{"formula": "ZnZr2Sc", "sg": "I4/mmm", "xc": "DFT-r2SCAN", "small-sphere absorption in water over the 400–700 nm range [μm²/μm³]": 17, "small-sphere absorption in water over the 700–1350 nm range [μm²/μm³]": 4.8}
{"formula": "amorphous Fe45B27Co15Ta13", "xc": "DFT-r2SCAN", "remark": "a learned potential made the glass", "mass density ρ_m [g cm⁻³]": 9.370, "mean coordination": 11.91, "mean nearest-neighbour bond distance [Å]": 2.475, "formation energy [eV atom⁻¹]": -0.044}
{"formula": "Ga3ZnCuAs4", "sg": "P-4m2", "case": "temperature: 300", "xc": "Boltzmann equation in PET-MAD, on a structure that the potential relaxed and DFT didn't", "mean relative phonon linewidth at room temperature (BTE, machine-learning potential) [%]": 9.60}
{"formula": "AlCdAsS", "sg": "R3m", "xc": "DFT-PBEsol", "remark": "doubtful", "average ε_∞": 7.898, "long-wavelength index of refraction (isotropic average)": 2.810}